hybrid DFT (HSE06) predicts that a complex of a Si vacancy defect and a Ti dopant on a Hf site in hafnon (HfSiO$_{4}$) (remark: Ti_Hf–v_Si(-4) may not be converged; Ti_Hf–v_Si can rearrange into a lower defect; v_Si(-4) may not be converged; v_Si can rearrange into a lower defect) has a pair binding energy ((Ti$_{\mathrm{Hf}}$-Vac$_{\mathrm{Si}}$)[-4] from Ti$_{\mathrm{Hf}}$[0] + Vac$_{\mathrm{Si}}$[-4], energy released on pairing) of 1.19 eV. PET-OMat-S (machine-learned potential) gives PtCu$_{6}$Pb [P$\bar{6}$m2, No. 187] a lowest zone-centre optic mode frequency (negative when imaginary) of 33.12 1/cm. DFT (r2SCAN) predicts that HfPt4Cu3 [I4/mmm] has an imaginary part of the interband dielectric function at 0.5 eV of 54, an imaginary part of the interband dielectric function at 0.75 eV of 76, an imaginary part of the interband dielectric function at 1 eV of 47, an imaginary part of the interband dielectric function at 1.25 eV of 30, an imaginary part of the interband dielectric function at 1.5 eV of 23 and an imaginary part of the interband dielectric function at 2 eV of 22. DFT (r2SCAN) predicts that the (114) surface of ZrGeO4 [I41/a] has a surface formation energy of 1.32 J/m2. HSE06 + spin-orbit coupling predicts that electrons in CdIn$_{4}$As$_{4}$S [R3m, No. 160] has a maximum S²σ/τ at 300 K of 0.79 ×10¹⁰ W/(m K² s), a maximum S²σ/τ at 600 K of 2.2 ×10¹⁰ W/(m K² s) and a maximum S²σ/τ at 900 K of 4.0 ×10¹⁰ W/(m K² s). DFT (r2SCAN) predicts that FeCoZnGe [I-4m2] has an elastic constant C$_{11}$ of 261 GPa, an elastic constant C$_{12}$ of 91.0 GPa, an elastic constant C$_{13}$ of 127 GPa, an elastic constant C$_{33}$ of 173 GPa, an elastic constant C$_{44}$ of 77.9 GPa and an elastic constant C$_{66}$ of 76.3 GPa. DFT (PBEsol) gives CaLuNi2As2 [P-3m1] an E$_{f}$ of -0.94 eV per atom. r2SCAN+rVV10 gives C2/m CoGe(001) on Fm-3m HfB12(100) a work per unit area to separate the interface into two free surfaces of 4.00 J/m2 and a smallest cross-interface atomic separation of 1.89 angstrom. DFT (r2SCAN) predicts that InSb (+3% biaxial strain in the (111) plane) has a lowest zone-centre optic mode frequency (negative when imaginary) of 161.1 1/cm, a lattice thermal conductivity (κ$_{xx}$ + κ$_{yy}$ + κ$_{zz}$)/3 at 300 K of 13.20 W/(m·K), a κ$_{lat}$ ⊥ c at 300 K of 12.85 W/(m·K), a c-axis component of the lattice thermal conductivity tensor at 300 K of 13.91 W/(m·K) and a mean κ$_{lat}$ of the monoisotopic crystal at T = 300 K of 13.27 W/(m·K). Experimentally, InSb (F-43m) has a thermal conductivity of 0.16 W/(cm K) (300 K, lattice part, n-type). Experimentally, unstrained InSb (F-43m) has a thermal conductivity of 0.18 W/(cm K) (300 K). Experimentally, unstrained InSb (zincblende, F-43m) has a thermal conductivity of 17 W/(m K) (298 K). DFT (r2SCAN) predicts that PaTa$_{2}$B$_{3}$O$_{12}$ [C2/c, No. 15] has a crystal density of 7.92 g/cm³, an energy above the convex hull of competing phases of 44 meV/atom and an energy of cohesion of 7.18 eV per atom. PET-OMAD-S (machine-learned potential) predicts that Y$_{3}$Sb$_{2}$Se [Immm, No. 71] has a G$_{H}$ of 33.33 GPa, an E$_{VRH}$ of 86.11 GPa, an isotropic Poisson ratio (VRH) of 0.292, a polycrystalline P-wave velocity of 4.312 km s⁻¹, a v$_{t}$ (polycrystal) of 2.338 km s⁻¹ and an elastic Debye temperature θ$_{D}$ of 259.7 K. DFT (r2SCAN) predicts that Sc6Co5Ru [Immm] has a total magnetic moment per atom of 0.00 μB/atom. r2SCAN+rVV10 gives C$_{5}$H$_{5}$N$_{5}$O [P2$_{1}$/c, No. 14] an energy above the convex hull of 152 meV/atom, an energy of cohesion of 4.99 eV per atom and a crystal density of 1.72 g/cm³. r2SCAN+rVV10 gives KAgPu$_{2}$Cl$_{8}$ [P2/m, No. 10] an energy above the convex hull of 88 meV/atom, an energy of cohesion of 3.93 eV per atom, a crystal density of 4.33 g/cm³ and a spin-orbit-corrected formation energy per atom of -2.082 eV per atom. r2SCAN with HSE06 band edges gives a ZrRu$_{2}$ contact to AlGaN$_{2}$(10$\bar{1}$0) (remark: this method failed its lab check) a Schottky barrier Φ$_{n}$ of 1.92 eV and a Schottky barrier Φ$_{p}$ of 2.26 eV. r2SCAN+rVV10 gives PaHCl$_{2}$ [P6$_{3}$/mmc, No. 194] a computed band gap in the presence of spin-orbit coupling of 0.00 eV.